We ran r²SCAN on S4Sc3 (space group I4/mmm) and found that its net magnetic moment μ is 0.00 μB per atom. When In2Pd3Se2 (space group R-3m) is calculated with r²SCAN, the wavelength of the dip in reflectivity is 420 nm and the reflectance R(λ_dip) is 36 %. When V-phase Ni4Si7Ti4 is calculated with r²SCAN, the interband part of Im ε(ω) at a photon energy of 3 eV is 12 and the interband part of Im ε(ω) at a photon energy of 5 eV is 13. When Pb2YNbO6 (space group C2/m) (+2.4% biaxial strain in the (001) plane) is calculated with HSE06, the first-shell Y bond distance (max.) is 2.275 Å and the (001) out-of-plane strain is -2.736 %. We ran r²SCAN on CaLaGa3OS6 (space group P21) and found that its energy above hull (E_hull) is 0.0 meV/atom, its cohesive energy of the solid is 4.60 eV/atom and its crystallographic density Dx is 3.76 g/cm3. When In0.75Ga0.25As0.1875P0.8125/In0.1875Al0.8125As on In0.1875Al0.8125As(001) is calculated with HSE06 + SOC, the conduction band offset (In0.1875Al0.8125As relative to In0.75Ga0.25As0.1875P0.8125) is 0.474 eV, the valence band offset (In0.75Ga0.25As0.1875P0.8125 relative to In0.1875Al0.8125As) is 0.148 eV, the calculated Eg(In0.75Ga0.25As0.1875P0.8125) is 1.347 eV and the calculated Eg(In0.1875Al0.8125As) is 1.969 eV. We ran r²SCAN on Pd(001)/GaN(0001) interface with Ge on the Ga site (1.42×10¹⁴ atoms/cm²) (remark: the cell has a built-in field; a lone dopant may differ; an idealized interface; this method failed its lab check on Si and Ge) and found that its electron injection barrier at the contact is 1.27 eV and its p-type SBH is 1.08 eV. When a trigonal SiO2(10-10)/tetragonal AgInS2(101) junction is calculated with r2SCAN+rVV10, the shortest nearest-neighbor distance across the interface is 1.98 Å. We ran PET-MAD-S 1.6 (machine-learned potential) on Mg3Se7Zn4 (space group R3m) and found that its heat of formation is -1.12 eV/atom. We ran r²SCAN on As3Ni4RhY2 (space group P-4m2) and found that its crystallographic density Dx is 7.87 g/cm3. We ran PBEsol on Cr2MnTa (space group F-43m) and found that its volume per atom is 12.5 Å³ per atom. When AuPd2Zr (space group Pmmn) is calculated with r²SCAN, the average QTAIM atomic volume of Zr is 12.7 Å^3, the average QTAIM atomic volume of Pd is 17.4 Å^3 and the average QTAIM atomic volume of Au is 19.6 Å^3.